Calculated properties

Formula, Space group, Theory, Result
Cs2NaSbO4, I-4, HSE06 hybrid DFT, unit cell volume 354.1 Å³; number of atoms in the cell 16
low cristobalite (silicon dioxide), -, PET-OMAD-S (machine-learned potential), unit-cell volume (12 atoms) 178.5 Å³; volume per atom 14.87 Å³
RbNbO2F2, "Pc, No. 7", r2SCAN meta-GGA, volume of the conventional unit cell (Z = 2) 191.2 Å³; volume per atom 15.93 Å³
Pt3Ag intermetallic, "C2/m, No. 12", HSE06 hybrid DFT, cell volume V (8 atoms) 124.6 Å³
CuZr2 intermetallic, "I4/mmm, No. 139", DFT-LDA, unit cell volume (Z = 2) 109.3 Å³
Hf8AlGaGe2B4, "Imm2, No. 44", DFT (PBEsol), volume of the conventional unit cell 543.1 Å³; number of atoms in the cell 32
SrCu2GeS4, I-42m, PBEsol+D3(BJ), cell volume V (Z = 2) 300.5 Å³
DyY intermetallic, "R-3m, No. 166", DFT-LDA, "unit cell volume (hexagonal axes, 6 atoms) 171.3 Å³"